Simulation summary

According to DD-r²SCANH, Zn4SbPN6 (Cm) has a calculated energy band gap of 3.02 eV. According to HSE06, AgMnF6 (I4/mmm) has a calculated energy band gap of 1.93 eV.